{"compound": "AgSc3As2Se2", "space_group": "P-4m2", "system": "on the lattice of AgAl3As2Se2", "method": "DFT (PBEsol)", "remark": "without LO-TO splitting", "maximum zone-center phonon frequency (no LO-TO splitting) [cm-1]": 347}
{"compound": "Zn3Ni2Ti2", "space_group": "R-3m", "method": "DFT (r2SCAN)", "magnitude of e²qQ/h at the Ni site [MHz]": 0.306, "maximum nickel nuclear quadrupole resonance (NQR) frequency [MHz]": 0.153}